Computed values

monoclinic HfO2 in No. 14, Nb-vacancy pair (Nb_Hf–v_Hf) by r2SCAN meta-GGA (remark: Nb_Hf–v_Hf can rearrange into a lower defect) -> metastable (−2/−1) double acceptor level above the valence band 0.79 eV, metastable (−3/−2) triple acceptor level above the valence band 0.90 eV
m-ZrO2, Ta-O pair (Ta_Zr–O_i) by r2SCAN meta-GGA -> metastable (−1/0) acceptor level above the valence band 1.16 eV
zinc-blende CdTe in F-43m, Cl on Te's site next to a vacancy of Te by r2SCAN meta-GGA (remark: the host may rearrange around Cl_Te–v_Te(-1)) -> metastable (−1/0) acceptor level above the valence band 0.99 eV
GaN, C-Li pair (C_N–Li_Ga) by r2SCAN meta-GGA (remark: C_N–Li_Ga(+3) can rearrange into a lower defect; C_N–Li_Ga can rearrange into a lower defect) -> metastable (+3/+4) transition level above the valence band -0.53 eV, metastable (+2/+3) triple donor level above the valence band 1.00 eV
alpha-quartz SiO2 in P3221, O vacancy by HSE06 hybrid DFT -> metastable (+1/+2) double donor level above the valence band 3.26 eV, metastable (+1/+2) double donor level below the conduction band 4.52 eV, metastable (0/+1) donor level above the valence band 1.64 eV, metastable (0/+1) donor level below the conduction band 6.14 eV
beta-Si3N4, O-H pair (O_N–H_i) by HSE06 hybrid DFT (remark: the host may rearrange around O_N–H_i(-4); some electrons of O_N–H_i(-4) may be the host's own; O_N–H_i(-4) may not be converged) -> metastable (−4/−3) transition level above the valence band 5.31 eV, metastable (−4/−3) transition level below the conduction band 0.47 eV
cubic Y2O3 in No. 206, Ca-H pair (Ca_Y–H_i) by r2SCAN meta-GGA -> metastable (−1/0) acceptor level above the valence band 4.50 eV, metastable (−2/−1) double acceptor level above the valence band 1.59 eV
ordered Hf0.5Zr0.5O2 in No. 7, La-La pair (La_Hf–La_Zr), long-range-ordered alloy by r2SCAN meta-GGA -> metastable (−1/0) acceptor level above the valence band 0.41 eV, metastable (−2/−1) double acceptor level above the valence band 0.28 eV
GaP, Zn-H pair (Zn_Ga–H_i) by HSE06 hybrid DFT -> metastable (−2/−1) double acceptor level above the valence band 1.40 eV, metastable (−2/−1) double acceptor level below the conduction band 0.83 eV
wurtzite AlN in P63mc, Be on Al's site next to C on N's site by HSE06 hybrid DFT (remark: Be_Al–C_N(+4) may not be converged) -> metastable (+3/+4) transition level above the valence band 1.10 eV, metastable (+3/+4) transition level below the conduction band 4.50 eV
zinc-blende GaSb in F-43m, vacancy of Sb next to interstitial H by r2SCAN meta-GGA (remark: v_Sb–H_i can rearrange into a lower defect) -> metastable (+1/+2) double donor level above the valence band 0.15 eV, metastable (0/+1) donor level above the valence band -0.13 eV
HfSiO4 in I41/amd, Si on Hf's site next to Si on Hf's site by r2SCAN meta-GGA (remark: some electrons of Si_Hf–Si_Hf(-4) may be the host's own; Si_Hf–Si_Hf(-4) may not be converged) -> metastable (−4/−3) transition level above the valence band 5.31 eV
sinoite (Si2N2O), H-H pair (H_i–H_i) by HSE06 hybrid DFT (remark: the host may rearrange around H_i–H_i(-2)) -> metastable (−2/−1) double acceptor level above the valence band 3.23 eV, metastable (−2/−1) double acceptor level below the conduction band 3.37 eV
MgO in Fm-3m, vacancy of Mg next to a vacancy of Mg by r2SCAN meta-GGA (remark: v_Mg–v_Mg(0) can rearrange into a lower defect; the host may rearrange around v_Mg–v_Mg(0)) -> metastable (−1/0) acceptor level above the valence band 0.23 eV
h-BN in No. 194, Be-vacancy pair (Be_B–v_N) by HSE06 hybrid DFT -> metastable (+1/+2) double donor level above the valence band 0.26 eV, metastable (+1/+2) double donor level below the conduction band 5.29 eV
hexagonal La2O3 in P-3m1, N on O's site next to Y on La's site by PBE0 -> metastable (0/+1) donor level above the valence band 2.42 eV
C in No. 227, P-Sn pair (P_C–Sn_C) by r2SCAN meta-GGA (remark: P_C–Sn_C(-1) may not be converged) -> metastable (−1/0) acceptor level above the valence band 3.63 eV
GaAs, Mg-vacancy pair (Mg_Ga–v_Ga) by HSE06 hybrid DFT (remark: Mg_Ga–v_Ga can rearrange into a lower defect) -> metastable (−2/−1) double acceptor level above the valence band 0.44 eV, metastable (−2/−1) double acceptor level below the conduction band 0.91 eV
bromellite (BeO), H interstitial defect by r2SCAN meta-GGA -> metastable (0/+1) donor level above the valence band 5.29 eV, metastable (−1/0) acceptor level above the valence band 4.04 eV
bixbyite Sc2O3, oxygen–scandium divacancy (v_O–v_Sc) by HSE06 hybrid DFT (remark: the host may rearrange around v_O–v_Sc(+2)) -> metastable (+1/+2) double donor level above the valence band 1.62 eV, metastable (+1/+2) double donor level below the conduction band 4.08 eV
alpha-Al2O3 in No. 167, C-N pair (C_Al–N_O) by r2SCAN meta-GGA (remark: C_Al–N_O(-6) can rearrange into a lower defect; C_Al–N_O(-6) has rearranged away from the named sites; some electrons of C_Al–N_O(-6) may be the host's own; C_Al–N_O(-6) may not be converged; the host may rearrange around C_Al–N_O(-6)) -> metastable (−6/−5) transition level above the valence band 6.91 eV
α-quartz GeO2, N-N pair (N_O–N_O) by HSE06 hybrid DFT -> metastable (−1/0) acceptor level above the valence band 4.51 eV, metastable (−1/0) acceptor level below the conduction band 0.96 eV, metastable (−2/−1) double acceptor level above the valence band 4.22 eV, metastable (−2/−1) double acceptor level below the conduction band 1.25 eV
zinc-blende InP in F-43m, Be on In's site next to Cd on In's site by HSE06 hybrid DFT -> metastable (−2/−1) double acceptor level above the valence band 0.29 eV, metastable (−2/−1) double acceptor level below the conduction band 1.06 eV